DFT results

We ran r2SCAN+rVV10 on CsRb2LaI6 in R3 and found that its volume of the unit cell (hexagonal axes) is 1607 Å³ and its number of formula units Z is 3.

We ran PBEsol on YTiN₂ in R3̄m, rhombohedral and found that its volume of the unit cell (hexagonal axes) is 137.5 Å³, its number of formula units Z is 3 and its volume per atom is 11.46 Å³.

When Li₂PdH₄ in I4/mmm, tetragonal is calculated with PET-OMat-S (machine-learned potential), the volume of the unit cell is 130.3 Å³ and the number of atoms in the cell is 14.

When CsCl-type CaHg is calculated with PBE, the volume of the unit cell is 54.66 Å³, the number of formula units Z is 1 and the volume per atom is 27.33 Å³.

When cubic antiperovskite Na₃SeH is calculated with WC, the volume of the unit cell (5 atoms) is 91.86 Å³.

We ran PBEsol on Sr2CdPSb in Cmc21 and found that its volume of the unit cell is 584.4 Å³, its number of formula units Z is 4 and its volume per atom is 29.22 Å³.

We ran PBE+U on lithium manganese(III) oxide in Fddd, orthorhombic and found that its volume of the unit cell is 615.0 Å³, its number of atoms in the cell is 64 and its volume per atom is 9.610 Å³.

We ran LDA on β-hafnium nitride iodide and found that its volume of the unit cell (hexagonal axes, Z = 6) is 355.3 Å³.

We ran SevenNet-l3i5 (machine-learned potential) on tantalum diselenide in P4₂/mnm, tetragonal and found that its volume of the unit cell (6 atoms) is 141.9 Å³.

We ran r2SCAN+D3(BJ) on C₁₄H₈Se₂ in Pbca, orthorhombic and found that its volume of the unit cell is 1085 Å³ and its number of formula units Z is 4.

We ran SevenNet-l3i5 (machine-learned potential) on Sc₂GaPAs₂ in P6̄m2, hexagonal and found that its volume of the unit cell (6 atoms) is 148.7 Å³.

When K₂CdGeTe₄ in I4̄2m, tetragonal is calculated with PBEsol, the volume of the unit cell is 511.1 Å³ and the number of atoms in the cell is 16.

When rock salt dysprosium arsenide is calculated with PBE+D3, the volume of the unit cell is 189.4 Å³, the number of formula units Z is 4 and the volume per atom is 23.68 Å³.

We ran B3LYP on CuSiO₃·H₂O dioptase and found that its volume of the unit cell (hexagonal axes) is 1473 Å³, its number of formula units Z is 18 and its volume per atom is 10.23 Å³.

We ran r²SCAN on Rh2Pd2CdZn3 in P4/mmm and found that its volume of the unit cell (8 atoms) is 114.7 Å³ and its volume per atom is 14.34 Å³.

When dhcp aluminum in P6₃/mmc, hexagonal is calculated with MEAM (force field), the volume of the unit cell is 66.40 Å³ and the number of atoms in the cell is 4.